DFT results

We ran r2SCAN+rVV10 on InYTe2 (R-3m, No. 166) and found that its absorptive part of the interband relative permittivity at 3 eV is 22 and its absorptive part of the interband relative permittivity at 5 eV is 12.
We ran r2SCAN with HSE06 band edges on a largely disordered PbTi electrode on ZrO2, with 2 interfacial O atoms per nm² (remark: a learned potential made the glass; doubtful) and found that its Schottky barrier to the valence band is 4.078 eV.
When the (10-11) Mn6Nb7 surface (R-3m, No. 166) (thickness t = 8.4 Å) is calculated with DFT-PBEsol, the DOS within ~0.2 eV of E_F is 1.352 states/eV per atom, the DOS spin polarization near E_F is 6.47 % and the highest spin moment of any atom is 3.181 μ_B.
We ran r2SCAN+rVV10 on C22H36N4O12 (P-1, No. 2) and found that its effective hole mass m_h parallel to [1−10] is 2.7 mₑ and its m_h* at 17° from [110] is 43 mₑ.
When In6N3P2As (Pmm2, No. 25) is calculated with MS-PBEl, the DOS within ~0.4 eV of E_F is 0.184 states/eV per atom.
We ran DFT-r2SCAN on Ga5InZn (P4/mmm, No. 123) and found that its magnitude of e²qQ/h at the In site is 63.3 MHz and its highest In NQR frequency is 10.5 MHz.
We ran DFT (LDA) on CuCaOS (P6_3mc, No. 186) (remark: doubtful: it includes the strain energy of another functional's geometry) and found that its formation energy per atom is -1.70 eV atom⁻¹.
We ran r2SCAN + SOC on holes in Bi6TiO8(PO4)2 (C2) (remark: The holes are so heavy that they may hop rather than move in bands, which the calculation assumes) and found that its absolute Seebeck coefficient S(T = 600 K) at doping level N = 1e+18 cm⁻³ is 810 uV/K, its absolute Seebeck coefficient S(T = 600 K) at doping level N = 1e+19 cm⁻³ is 612 uV/K, its absolute Seebeck coefficient S(T = 600 K) at doping level N = 1e+20 cm⁻³ is 413 uV/K and its absolute Seebeck coefficient S(T = 600 K) at doping level N = 1e+21 cm⁻³ is 215 uV/K.
When the (110) L10 NiCo surface (P4/mmm, No. 123) (thickness t = 5.1 Å) is calculated with MEAM (force field), the E_surf is 1.98 J m⁻².
When CsK2PuF6 (R3) is calculated with r2SCAN+U, the energy above the convex hull is 49 meV/atom and the ρ is 4.24 g cm⁻³.
We ran r2SCAN + SOC on 1T-HfSe2 (remark: The undoped crystal's own electrons and holes change the coefficient by 10 μV/K or more up to 10¹⁸ per cm³ at 600 K and up to 10¹⁹ at 900 K, and the second set's often at heavier doping and lower temperature too. Those values hang on the gap, and on giving electrons and holes the same relaxation time. r2SCAN usually makes a gap too narrow. HSE06 gives these bands a gap of 0.96 eV) and found that its thermoelectric power of the undoped crystal at 600 K with density-of-states scattering is 344 uV/K and its thermoelectric power of the undoped crystal at 900 K with density-of-states scattering is 224 uV/K.
When IrCoScSi2 (I-4m2, No. 119) is calculated with DFT-r2SCAN, the density of states at the Fermi level with spin-orbit coupling is 0.42 per eV per atom and the cohesive energy with SOC is 5.75 eV atom⁻¹.